1. CrB2 in R-3m: PBEsol+DMFT largest long-lived d-shell local moment in the paramagnetic state 0.162 μ_B, maximum instantaneous local moment of a d shell 1.861 μ_B, mass enhancement m*/m 1.214
2. Mn5In in Cmmm, -2% uniaxial strain along [010]: PBEsol+DMFT largest long-lived d-shell local moment in the paramagnetic state 3.192 μ_B, maximum instantaneous local moment of a d shell 3.420 μ_B